Mg2BN2Cl (Pbca, #61), 600 K; r²SCAN; frequency below which phonons contribute 50% of κ_L 54 cm⁻¹; frequency below which phonons contribute 90% of κ_L 334 cm⁻¹
PbMgO3 (R3c, #161), 300 K; r²SCAN; frequency below which phonons contribute 50% of κ_L 58 cm⁻¹; frequency below which phonons contribute 90% of κ_L 114 cm⁻¹
MnTaMoO6 (P42nm, #102), 600 K; r2SCAN+U; frequency below which phonons contribute 50% of κ_L 67 cm⁻¹; frequency below which phonons contribute 90% of κ_L 242 cm⁻¹
CuNbO3F (P-1), at 300 K; r²SCAN; frequency below which phonons contribute 50% of κ_L 65 cm⁻¹; frequency below which phonons contribute 90% of κ_L 272 cm⁻¹